Computed values

Ba3Mg2 in P4/mbm
functional: PBEsol
unit-cell volume: 450.6 Å³
number of formula units Z: 2
volume per atom: 45.06 Å³

Mo2RuNi in Pmm2
functional: r2SCAN
unit-cell volume: 55.21 Å³
number of atoms in the cell: 4
volume per atom: 13.80 Å³

trigonal CGe2Pb3 in P3m1, no. 156
functional: LDA
unit-cell volume (Z = 1): 156.2 Å³

orthorhombic Eu2HN3Si in Immm, no. 71
functional: r2SCAN
unit-cell volume: 160.9 Å³
number of atoms in the cell: 14
volume per atom: 11.49 Å³

Ti4Ir2Au2Zn in I4/mmm
functional: r2SCAN
unit-cell volume (Z = 2): 283.3 Å³
volume per atom: 15.74 Å³

orthorhombic N2Zr3 in Immm, no. 71
functional: r²SCAN+rVV10
unit-cell volume (10 atoms): 145.6 Å³
volume per atom: 14.56 Å³

orthorhombic ordered NbW0.5Mo0.5O4 in Pmmm, no. 47
functional: PBEsol
unit-cell volume: 135.0 Å³
number of atoms in the cell: 12

hcp Y in P63/mmc, no. 194
functional: PBEsol
unit-cell volume: 62.62 Å³
number of atoms in the cell: 2

hexagonal ordered Cd0.5Mg0.5 in P-6m2, no. 187
functional: LDA
unit-cell volume (2 atoms): 41.28 Å³

tetragonal Cr2Zn in I4/mmm, no. 139
functional: LDA
remark: not the ground state; doubtful
unit-cell volume: 70.32 Å³
number of formula units Z: 2

trigonal Mg3S2Se in P3m1, no. 156
functional: PBEsol
unit-cell volume: 142.1 Å³
number of formula units Z: 1

orthorhombic CaGa3Sr in Cmcm, no. 63
functional: r2SCAN
unit-cell volume: 520.4 Å³
number of atoms in the cell: 20

rhombohedral B2Ba3O6 in R-3c, no. 167
functional: r²SCAN+rVV10
unit-cell volume (hexagonal axes, Z = 6): 1037 Å³

trigonal AsIn3P2 in P3m1, no. 156
functional: PBE+D3
unit-cell volume (Z = 1): 162.7 Å³
volume per atom: 27.12 Å³

orthorhombic B4N3P in Imm2, no. 44
functional: PBE+D3(BJ)
unit-cell volume (Z = 2): 166.3 Å³

orthorhombic AgF3Fe in Cmcm, no. 63
functional: r²SCAN+U
unit-cell volume (Z = 4): 254.8 Å³